Calculated properties

With DFT (r2SCAN), we obtain for fluorite O2Pa a cell volume V of 160.8 Å³, a number of formula units Z of 4 and a volume per atom of 13.40 Å³.
Calculations on GaMoO3 [C2/m] with r²SCAN+U+rVV10 yield a unit-cell volume of 238.0 Å³ and a number of atoms in the cell of 20.
With DFT (r2SCAN), we obtain for RuNi4Al5 [C2/m] a unit-cell volume of 241.8 Å³ and a number of atoms in the cell of 20.
Calculations on HgIn4Se3 [Pmn21] with r²SCAN+rVV10 yield a unit cell volume of 515.7 Å³ and a number of formula units Z of 2.
With PET-OMat-S (machine-learned potential), we obtain for 4H-Si [P63/mmc] a volume of the unit cell of 163.4 Å³ and a number of atoms in the cell of 8.
With AM05, we obtain for Sn2Ge3Si3 [Pm] a unit-cell volume of 196.3 Å³, a number of formula units Z of 1 and a volume per atom of 24.54 Å³.
With r²SCAN+U, we obtain for KNa2NpO4 [Fmmm] a conventional cell volume (64 atoms) of 915.2 Å³.
Calculations on Na2ZnSiS2Se2 [Fmm2] with DFT (PBEsol) yield a unit-cell volume (32 atoms) of 766.1 Å³.
With DFT (r2SCAN), we obtain for nitratine (NNaO3) a unit cell volume (hexagonal axes) of 365.4 Å³ and a number of atoms in the cell of 30.
With PET-OMat-S (machine-learned potential), we obtain for Cu2SnS3 [Imm2] a unit-cell volume of 245.4 Å³, a number of atoms in the cell of 12 and a volume per atom of 20.45 Å³.
With hybrid DFT (HSE06), we obtain for AlAs2GaSeZn [P3m1] a unit cell volume (6 atoms) of 138.4 Å³ and a volume per atom of 23.06 Å³.
With DFT (PBEsol), we obtain for Rb2MgCl4 [I4/mmm] a unit-cell volume (14 atoms) of 395.8 Å³.
With r²SCAN+rVV10+SOC, we obtain for Be2Ge2P3Sb [C2] a unit cell volume of 305.0 Å³, a number of atoms in the cell of 16 and a volume per atom of 19.06 Å³.
With PET-MAD-S 1.6+D3(BJ) (machine-learned potential), we obtain for Cl6CsFrTi [F-43m] a volume of the conventional unit cell (36 atoms) of 1054 Å³ and a volume per atom of 29.29 Å³.
Calculations on Al2PSb [R3m] with SevenNet-0+D3(BJ) (machine-learned potential) yield a unit cell volume (hexagonal axes, 12 atoms) of 287.2 Å³.
With DFT (r2SCAN), we obtain for AlAsGa2In2P4 [Cm] a unit cell volume (20 atoms) of 455.4 Å³.
With PBEsol+D3, we obtain for MgSe2Sr [R-3m] a volume of the conventional unit cell (hexagonal axes) of 293.5 Å³, a number of atoms in the cell of 12 and a volume per atom of 24.46 Å³.
With DFT (r2SCAN), we obtain for Ba4O10Sn3 [Cmce] a unit-cell volume (Z = 4) of 1112 Å³.
With DFT (r2SCAN), we obtain for La2Ir9Pb2B4 [P6/mmm] a volume of the unit cell (17 atoms) of 289.3 Å³.
With DFT (PBEsol), we obtain for AsCoPd [P4/nmm] a volume of the conventional unit cell (Z = 2) of 80.47 Å³.
With DFT (PBE), we obtain for CaCsGeSe3 [P-31m] a conventional cell volume (Z = 2) of 407.5 Å³.
With DFT (r2SCAN), we obtain for AuBi4 [Ccce] a unit cell volume of 602.9 Å³, a number of formula units Z of 4 and a volume per atom of 30.14 Å³.
With PET-OMat-S (machine-learned potential), we obtain for Ni2AgSn [Ama2] a volume of the unit cell (Z = 4) of 238.8 Å³.
Calculations on AlPd3 [Pm-3m] with MEAM (force field) yield a cell volume V (Z = 1) of 55.85 Å³.